With PBEsol, we obtain for Cu (copper) (space group Fm-3m) a unit cell volume of 45.19 Å³ and a number of atoms in the cell of 4. With MACE-MPA-0 (machine-learned potential), we obtain for 2H-elemental silicon a unit cell volume of 82.26 Å³ and a number of atoms in the cell of 4. With r2SCAN+SOC, we obtain for TiAuInGa (space group Pmmm) a unit cell volume of 69.99 Å³ and a number of atoms in the cell of 4. With PET-MAD-S 1.6 (machine-learned potential), we obtain for ordered Ge0.25Si0.75 (space group Pmc2_1) a unit-cell volume (8 atoms) of 166.2 Å³. With r2SCAN, we obtain for TaW4Sb4 (space group I4/m) a volume of the conventional unit cell (18 atoms) of 360.0 Å³ and a volume per atom of 20.00 Å³. Calculations on Sc4NiZn (space group F-43m) with r2SCAN yield a cell volume V of 1884 Å³ and a number of formula units Z of 16. With r2SCAN, we obtain for NaBa2NbO4(O2) (space group Imm2) a unit cell volume of 317.8 Å³, a number of formula units Z of 2 and a volume per atom of 15.89 Å³. Calculations on Ca3NSb (space group Pm-3m) with PBE yield a unit cell volume of 115.3 Å³ and a number of atoms in the cell of 5. With LDA, we obtain for ScZnGaGe (space group Pmmm) a unit cell volume (4 atoms) of 63.36 Å³. With r2SCAN, we obtain for LiCdPtSn (space group F-43m) a volume of the unit cell (Z = 4) of 280.9 Å³ and a volume per atom of 17.55 Å³. With r2SCAN, we obtain for Sc4PS3 (space group Pm-3m) a cell volume V (8 atoms) of 143.8 Å³. Calculations on Ba2Zr2Ti3O12 (space group R-3) with SevenNet-l3i5+D3(BJ) (machine-learned potential) yield a unit-cell volume (hexagonal axes) of 731.7 Å³ and a number of formula units Z of 3.